Calculated properties

SiO2, Al diffusing interstitially, α-quartz, triply positive by CCSD(T) embedded in RPA+ (remark: this method missed its lab check) → migration energy along the [0 0 1] direction 0.18 eV
Si2N2O (space group Cmc21), Mo migration by the interstitial mechanism, orthorhombic, charge +2, unpaired electrons: 4 by DFT-HSE06 → migration energy along [0 0 1] 0.46 eV
TiC (space group Fm-3m), vacancy-assisted diffusion of substitutional O on C sites, rock-salt by DFT-r2SCAN → three-dimensional migration energy 3.31 eV, energy at the top of the highest solute-atom jump 3.31 eV
ZnS, N diffusing interstitially, zinc-blende, singly negative by CCSD(T) embedded in RPA+ (remark: this method missed its lab check) → three-dimensional diffusion barrier 1.55 eV
Al2O3, S diffusing interstitially, corundum, doubly negative by DFT-r2SCAN (remark: this method missed its lab check) → three-dimensional diffusion barrier 2.41 eV
CdTe (space group F-43m), Fe diffusing interstitially, zinc-blende, singly positive, unpaired electrons: 3 by DFT-r2SCAN (remark: The search reached its limit of time before it had tried every likely hop, so a lower path is likelier than usual) → three-dimensional migration energy 0.30 eV
SiC, vacancy-assisted diffusion of substitutional B on C sites, 4H, singly positive by CCSD(T) embedded in RPA+ (remark: The region's orbitals weren't clearly set apart from the rest in both structures, so the two regions may not be alike; this method missed its lab check) → migration energy barrier Em within the (0 0 1) plane 5.24 eV
ZnO, Mn diffusing interstitially, wurtzite, doubly positive, unpaired electrons: 5 by DFT-r2SCAN (remark: this method missed its lab check) → three-dimensional diffusion barrier 0.56 eV